First-principles data

## orthorhombic O8 Sn3 V1 (No. 71)
r2SCAN results
volume of the conventional unit cell: 276.5 Å³
number of formula units Z: 2

## tetragonal Ag1 Ba2 Na1 O4 (No. 123)
r2SCAN results
volume of the conventional unit cell (Z = 1): 133.9 Å³
volume per atom: 16.74 Å³

## MgCN2 (P63/mmc)
SevenNet-l3i5 (machine-learned potential) results
volume of the unit cell: 89.56 Å³
number of atoms in the cell: 8

## rhombohedral O3 W1 (No. 146)
r2SCAN results
cell volume (hexagonal axes): 814.6 Å³
number of formula units Z: 12